{"formula": "WMoPt2", "sg": "Pmm2", "case": "no spin", "xc": "r2SCAN", "density ρ [g/cm3]": 18.31, "atomization energy per atom [eV/atom]": 6.54, "electronic density of states at the Fermi level N(EF) [per eV per atom]": 0.65}